AlAg<sub>3</sub>Ba<sub>4</sub> in Pmm2, no. 25 | r²SCAN | field gradient Vzz (Al): -1.40 ×10²¹ V/m² | field gradient's asymmetry (Al): 0.95 | quadrupole coupling size (Al): 4.97 MHz | highest NQR line (Al): 1.33 MHz
Ga<sub>3</sub>Rh<sub>2</sub>Ti<sub>3</sub> in P-62m, no. 189 | r²SCAN | field gradient Vzz (Ti): 3.72 ×10²¹ V/m² | field gradient's asymmetry (Ti): 0.50 | quadrupole coupling size (Ti): 22.2 MHz | highest NQR line (Ti): 4.64 MHz | field gradient Vzz (Rh): 7.76 ×10²¹ V/m² | field gradient's asymmetry (Rh): 0.00
C<sub>8</sub>H<sub>6</sub>Cl<sub>2</sub>LiN<sub>2</sub>O<sub>5</sub> in P-1, no. 2 | r2SCAN+rVV10 | field gradient Vzz (Li): 0.127 ×10²¹ V/m² | field gradient's asymmetry (Li): 0.66 | quadrupole coupling size (Li): 0.123 MHz | highest NQR line (Li): 0.066 MHz
Ga<sub>2</sub>AgNaS<sub>4</sub> in I-4, no. 82 | r²SCAN | field gradient Vzz (Na): 0.97 ×10²¹ V/m² | field gradient's asymmetry (Na): 0.00 | quadrupole coupling size (Na): 2.45 MHz | highest NQR line (Na): 1.22 MHz | field gradient Vzz (Ag): 8.00 ×10²¹ V/m² | field gradient's asymmetry (Ag): 0.00
In<sub>2</sub>Ba<sub>3</sub>O<sub>5</sub>F<sub>2</sub> in I4/mmm, no. 139 | r²SCAN | field gradient Vzz (In): 9.91 ×10²¹ V/m² | field gradient's asymmetry (In): 0.00 | quadrupole coupling size (In): 185 MHz | highest NQR line (In): 30.8 MHz | field gradient Vzz (F): 0.66 ×10²¹ V/m² | field gradient's asymmetry (F): 0.00
Ga<sub>4</sub>GeSb<sub>2</sub>Te in I-42m, no. 121 | r2SCAN+rVV10 | field gradient Vzz (Te): -3.86 ×10²¹ V/m² | field gradient's asymmetry (Te): 0.00
PtSi<sub>64</sub> in P-43m, no. 215 | r²SCAN | field gradient Vzz (Pt): 0.00 ×10²¹ V/m²
SrIr in P63/mmc | r2SCAN+rVV10 | field gradient Vzz (Sr): -2.50 ×10²¹ V/m² | field gradient's asymmetry (Sr): 0.00 | quadrupole coupling size (Sr): 18.5 MHz | highest NQR line (Sr): 3.08 MHz